With HSE06, we obtain for interstitial Zn in 2H-WS2 (remark: further charges may be stable) a zero-phonon line (ZPL) for hole capture at q = 0 of 0.97 eV, a relaxation energy for hole capture in charge state 0 of 0.02 eV, a photoluminescence peak energy for radiative recombination of a valence-band hole with the defect in charge state 0 of 0.95 eV and a luminescence band width at 300 K for capture of a hole by the defect with charge 0 of 0.08 eV.
Calculations on Ir on Zn's site in wurtzite ZnO [P63mc] with r2SCAN with HSE06 band edges (remark: further charges may be stable) yield a ZPL energy for electron capture by the +3 charge state of 1.83 eV, a dFC (electron capture, initial charge state +3) of 0.91 eV, an average phonon energy for electron capture in charge state +3 of 66 meV, a Huang–Rhys factor (lower bound) for electron capture in the +3 charge state of 13.8, a classical electron capture barrier for charge state +3 of 0.23 eV and a vertical emission energy for radiative electron capture by the +3 state of 0.92 eV.
Calculations on a vanadium self-interstitial in V2O3(SeO4)2 [C2/c, monoclinic] with r2SCAN with HSE06 band edges yield a zero-phonon line (ZPL) for hole capture at q = +2 of 2.08 eV, a relaxation energy for hole capture in charge state +2 of 1.43 eV and an avg. phonon energy (h⁺ capture at q = +2) of 49 meV.
With r2SCAN with HSE06 band edges, we obtain for a Eu substitutional on Sb in CuNiSbS3 [P2_12_12_1, orthorhombic] a zero-phonon line (ZPL) for hole capture at q = -1 of 0.81 eV, a relaxation energy for hole capture in charge state -1 of 0.04 eV, a photoluminescence peak energy for radiative recombination of a valence-band hole with the defect in charge state -1 of 0.78 eV and a luminescence band width at 300 K for capture of a hole by the defect with charge -1 of 0.10 eV.